First-principles data

r2SCAN+U gives CoSn2V3(PO4)6 (P1, No. 1) a m(Co) of 2.60 μB. r2SCAN predicts that FeNiGe (P21/m, No. 11) has a m(Fe) of 2.69 μB, a m(Ni) of 0.20 μB and a m(Ge) of -0.04 μB. r2SCAN+U gives Cs3VCl6·4H2O (Immm, No. 71) a m(V) of 1.54 μB. r2SCAN gives Zr4Fe3Al16 (P4/mmm, No. 123) a m(Zr) of 0.00 μB.